Calculations on tetragonal Co2RuAl3 (P4/mmm) with r²SCAN yield a product of resistivity and electron mean free path along the least favourable axis of 18.7 ×10⁻¹⁶ Ω m².
With r²SCAN, we obtain for orthorhombic MgHgS2 (Pna2_1) a specific heat at constant volume at 298 K of 0.314 J g⁻¹ K⁻¹.
With HSE06, we obtain for trigonal BaCu2SiTe4 (P3_121) (carriers: holes) a HSE06 hole effective mass along the lightest direction of 0.39 m_e, a largest eigenvalue of the HSE06 hole effective mass tensor of 0.96 m_e, an assured hole DOS mass mdh calculated with the HSE06 hybrid functional of 0.43 m_e, a valence band complexity factor Nv*K* from HSE06 of 0.8, an assured valence-band Fermi surface complexity factor Nv*K* from HSE06 of 0.8 and a min[E_VB1(k) − E_VB2(k)] for the top two valence bands near the VBM (HSE06) of 0.03 eV.
Calculations on tetragonal Pd9Ga2Sn (P4/mmm) with r²SCAN yield an optical dielectric constant (real part, 633 nm) of -6.6 and an imaginary part of the dielectric constant at a wavelength of 633 nm of 37.
With r²SCAN, we obtain for LiPb2OsO6 (P21/c) an Os spin moment magnitude (with SOC) of 0.45 μB and a spin contribution to the total magnetic moment with SOC of 0.89 μB per formula unit.
With r²SCAN+rVV10 with HSE06 band edges, we obtain for rhombohedral RbTmS2 (0001) grown on tetragonal AgInS2 (101) (remark: 4f levels left out) a hole barrier from the film into the substrate of 1.34 eV and an electron barrier from the substrate into the film of 3.07 eV.
With r²SCAN+rVV10, we obtain for Ba3Bi4 (Cmcm) a C44 of 16.8 GPa, a C55 of 21.8 GPa and a C66 of 17.4 GPa.
Calculations on Bi6MoO12 (R-3) with r²SCAN with spin–orbit coupling yield an intrinsic σ/τ along the a axis at 900 K of 0.00011 ×10¹⁸ per Ω m s and an intrinsic electrical conductivity in the c direction divided by the relaxation time at 900 K of 6.4e-05 ×10¹⁸ per Ω m s.
With PBEsol, we obtain for Lu3Ni2PdPb3 (P-62m) a DOS within ~0.4 eV of EF of 0.444 states/eV per atom and an E_mix (ref. LuNiPb and LuPdPb, both P-62m) of 27.87 meV/atom.
Calculations on monoclinic CaAgZn (C2/m) with r²SCAN yield a zz component of the Ca electric-field-gradient tensor in its principal axis system of 0.34 ×10²¹ V/m², an asymmetry parameter of the electric field gradient at Ca of 0.28, an abs(CQ) for Ca of 0.340 MHz, a highest nuclear quadrupole resonance frequency of calcium of 0.072 MHz, a zz component of the Ag electric-field-gradient tensor in its principal axis system of 3.38 ×10²¹ V/m² and an asymmetry parameter of the electric field gradient at Ag of 0.37.
Calculations on cubic PbSe (100) grown on trigonal HfS2 (0001) with r²SCAN+rVV10 with HSE06 band edges yield a hole barrier from the film into the substrate of 1.69 eV.
With r²SCAN, we obtain for hexagonal Zr6PdIn2 (P-62m) a density of states at the Fermi energy of 0.90 per eV per atom.